PBEsol run on Mo3 N4 W1 (No. 187) finished: unit-cell volume = 78.85 Å³, number of formula units Z = 1, volume per atom = 9.856 Å³
SCAN run on RuCuAl2 (Fm-3m) finished: unit cell volume = 205.2 Å³, number of formula units Z = 4
PET-MAD-S 1.6 (machine-learned potential) run on Y3GeF5 (P-62m) finished: volume of the conventional unit cell = 158.7 Å³, number of formula units Z = 1
r2SCAN run on P4 Pa3 Pd7 (No. 12) finished: unit cell volume = 472.9 Å³, number of formula units Z = 2
MACE-MPA-0+D3(BJ) (machine-learned potential) run on Al2 Ga1 In3 N6 (No. 156) finished: unit cell volume = 158.0 Å³, number of formula units Z = 1
PBEsol run on SnGe4S5 (Cm) finished: cell volume = 405.7 Å³, number of formula units Z = 2
PET-OMat-S (machine-learned potential) run on Ir2 Pd3 Ru1 Si3 (No. 46) finished: unit cell volume = 516.7 Å³, number of atoms in the cell = 36, volume per atom = 14.35 Å³
HSE06 run on Co4 La3 Lu1 Si4 (No. 107) finished: unit cell volume = 469.0 Å³, number of atoms in the cell = 24